Co(SO4)F in P-1, triclinic; r²SCAN+U; compression modulus 61 GPa
Ca2SnBi5 in Cmmm; r²SCAN+rVV10; elastic stiffness constant C44 15.9 GPa; elastic stiffness constant C55 16.1 GPa; elastic stiffness constant C66 17.8 GPa
Sr2Mo3WS12 in C2, monoclinic; r2SCAN (remark: doubtful: the cell and its end members may not have kept one structure); energy relative to the composition-weighted average of SrW2S6 and SrMo2S6 in their C2/m forms -1.058 meV atom⁻¹
HfNiAl in P-62m, hexagonal; r2SCAN; formation energy from the elements -0.7 eV per atom